First-principles data

Q: What does rev-vdW-DF2 give for Ge2Ga2Te5 (P-3m1, no. 164)?
A: The cell volume is 244.3 Å³ and the number of formula units Z is 1.

Task: estimate the DFT (PBEsol) result for ordered Hg0.5Zn0.5Te (R3m, no. 160).
Answer: cell volume (hexagonal axes, 24 atoms) 749.5 Å³

Task: estimate the DFT (PBEsol) result for TiSO5 (Pnma, no. 62).
Answer: cell volume 384.6 Å³ and number of atoms in the cell 28

Task: estimate the r²SCAN+rVV10 result for Li3Sb17S27 (P1, no. 1).
Answer: cell volume (Z = 1) 1144 Å³ and volume per atom 24.33 Å³

Task: estimate the r²SCAN+rVV10 result for CF2OS (P21/c).
Answer: cell volume (20 atoms) 295.7 Å³ and volume per atom 14.78 Å³

Q: What does r²SCAN+rVV10 give for Rb3SbTe4 (R3c, no. 161)?
A: The cell volume (hexagonal axes) is 1995 Å³ and the number of formula units Z is 6.

Task: estimate the r2SCAN meta-GGA result for Cr2B (Fddd).
Answer: cell volume (48 atoms) 452.6 Å³

Q: What does r2SCAN meta-GGA give for Cs6OI2 (Fm-3m, no. 225)?
A: The cell volume (36 atoms) is 2046 Å³.

Q: What does r2SCAN meta-GGA give for potassium monoferrite (KFeO2) (Pna21, no. 33)?
A: The cell volume (16 atoms) is 254.9 Å³.

Q: What does r2SCAN meta-GGA give for Zr3Al (Pm-3n, no. 223)?
A: The cell volume (8 atoms) is 170.3 Å³.

Task: estimate the OFR2 result for B3As2Sb (Imm2, no. 44).
Answer: cell volume (12 atoms) 181.4 Å³ and volume per atom 15.12 Å³

Q: What does r2SCAN meta-GGA give for MgZnO2 (P4mm, no. 99)?
A: The cell volume is 114.3 Å³ and the number of formula units Z is 3.